Simulation summary

| compound | symmetry | method | vibrational entropy (50 K) [J/(mol K)] | vibrational entropy (100 K) [J/(mol K)] | vibrational entropy (200 K) [J/(mol K)] | vibrational entropy (298 K) [J/(mol K)] | vibrational entropy (600 K) [J/(mol K)] | vibrational entropy (1000 K) [J/(mol K)] |
|---|---|---|---|---|---|---|---|---|
| SrPtTeO6 | P312, trigonal | r2SCAN | 14.4 | 46.8 | 113.4 | 171.9 | 304.2 | 413.1 |